DFT results

Formula  Symmetry  experiment  Method  Result
magnesium metaphosphate  #15  MgP2O6 (amorphous): density = 2.43 g/cm³ (melt-quenched glass)  r2SCAN  shear elastic modulus 45.7 GPa; Young's modulus E 112 GPa; ν 0.22; calculated density 2.86 g/cm³; bulk modulus under hydrostatic loading 65.0 GPa; elastic anisotropy index Aᵁ 0.52
Sr2Ta2O7  Fd-3m  -  r2SCAN+rVV10  shear elastic modulus 105 GPa; Young's modulus E 262 GPa
CaY2ZrN4  P2/m  -  r2SCAN  shear elastic modulus 132 GPa; Young's modulus E 315 GPa; ν 0.20; calculated density 5.46 g/cm³; bulk modulus under hydrostatic loading 174 GPa; elastic anisotropy index Aᵁ 0.01
ε-titanium monoxide  -  TiO (cubic, Fm-3m): density = 4.95 g/cm³ (298 K)  r2SCAN+U  shear elastic modulus 134 GPa; Young's modulus E 326 GPa; ν 0.22; calculated density 5.06 g/cm³; bulk modulus under hydrostatic loading 191 GPa; elastic anisotropy index Aᵁ 0.02
MgSrBaAs2  #36  -  r2SCAN+rVV10  shear elastic modulus 26 GPa; Young's modulus E 65 GPa
C10H10N2NaO4ReS2  P-1  -  r2SCAN+rVV10  shear elastic modulus 8.2 GPa; Young's modulus E 21.2 GPa; ν 0.30; calculated density 2.58 g/cm³; bulk modulus under hydrostatic loading 17.1 GPa; elastic anisotropy index Aᵁ 1.2
Sr5Pd2Ga  I4/mcm  -  r2SCAN  shear elastic modulus 15.8 GPa; Young's modulus E 40.4 GPa; ν 0.28; calculated density 4.60 g/cm³; bulk modulus under hydrostatic loading 30.1 GPa; elastic anisotropy index Aᵁ 0.33
Ta3LiN4  #221  -  r2SCAN  shear elastic modulus 193 GPa; Young's modulus E 484 GPa
Zr6SnSb2  P-62m  -  r2SCAN  shear elastic modulus 51.9 GPa; Young's modulus E 135 GPa; ν 0.31; calculated density 7.32 g/cm³; bulk modulus under hydrostatic loading 115 GPa; elastic anisotropy index Aᵁ 0.06
OsHfGe  #189  -  r2SCAN  shear elastic modulus 110 GPa; Young's modulus E 283 GPa
Co3FeSb12  #148  -  r2SCAN  shear elastic modulus 62.8 GPa; Young's modulus E 152 GPa; ν 0.21; calculated density 7.50 g/cm³; bulk modulus under hydrostatic loading 88.2 GPa; elastic anisotropy index Aᵁ 0.16
Zr3GeO8  #121  -  r2SCAN  shear elastic modulus 64 GPa; Young's modulus E 175 GPa